Calculated properties

- La₃YO₆ (space group R-3): r²SCAN cell volume (hexagonal axes) 1051 Å³, number of atoms in the cell 60
- double perovskite LiLa₂NbO₆: r2SCAN+D3(BJ) volume of the unit cell 254.1 Å³, number of atoms in the cell 20, volume per atom 12.71 Å³
- ReO3-type tungstia: WC conventional cell volume 55.44 Å³, number of formula units Z 1
- WMoTiC₃ (space group P-6): PBEsol unit cell volume (Z = 1) 61.72 Å³
- Li₂NiZnSb₂ (space group I-42d): r²SCAN unit cell volume 442.3 Å³, number of atoms in the cell 24
- MnGeTe₃ (space group R3m): r2SCAN+rVV10 volume of the unit cell (hexagonal axes, Z = 3) 403.4 Å³
- MoW₃Pt₈ (space group C2/m): PET-OMAD-S (machine-learned potential) volume of the conventional unit cell 358.4 Å³, number of formula units Z 2, volume per atom 14.94 Å³
- SiO2 (space group Pna21): non-SCC DFTB (tight binding) unit-cell volume (Z = 4) 167.2 Å³
- Hf4PdC3 (space group R-3m): HSE06 volume of the unit cell (hexagonal axes) 339.6 Å³, number of atoms in the cell 24
- NaCl-type barium polonide: r²SCAN unit cell volume (Z = 4) 373.4 Å³, volume per atom 46.67 Å³
- TiTa2Mo (space group Immm): r²SCAN conventional cell volume (Z = 2) 136.8 Å³
- Rb₂Mo₂O₅(C₂O₄)₂·2H₂O (space group P2₁/c): r2SCAN+rVV10 volume of the unit cell 711.2 Å³, number of formula units Z 2
- V₄ZnGeC₂ (space group P-6m2): PBEsol cell volume V (Z = 1) 92.77 Å³
- SnGeO₄ (space group P2₁/c): MACE-MPA-0 (machine-learned potential) unit cell volume 133.1 Å³, number of formula units Z 2, volume per atom 11.09 Å³
- KSr₂ScSe₄ (space group C2/m): r²SCAN unit cell volume (16 atoms) 449.0 Å³, volume per atom 28.06 Å³
- Au₇Ge (space group Fm-3m): r2SCAN+rVV10 unit cell volume 558.9 Å³, number of atoms in the cell 32
- Sc2Ti2O7 (space group Fd-3m): r²SCAN unit-cell volume (Z = 8) 940.7 Å³
- Ta₃W₅ (space group Im-3m): PBEsol conventional cell volume 260.7 Å³, number of atoms in the cell 16, volume per atom 16.30 Å³
- 1T-niobium(IV) selenide (space group P-3m1): BEEF-vdW cell volume V (Z = 1) 70.00 Å³
- Ni₅SbSe₂ (space group I4/mmm): r2SCAN+rVV10 unit cell volume (Z = 2) 243.7 Å³
- caesium hydroxide (space group Cmc2₁): rev-vdW-DF2 unit-cell volume 218.6 Å³, number of atoms in the cell 12
- YAgS₂ (space group C2): PBEsol cell volume (Z = 2) 169.9 Å³
- ordered Zr₀.₅Ti₀.₅Se₂ (space group P2/m): rVV10 unit cell volume (6 atoms) 145.8 Å³
- TaHS₂ (space group P6₃/mmc): r2SCAN+rVV10 volume of the unit cell (Z = 2) 122.0 Å³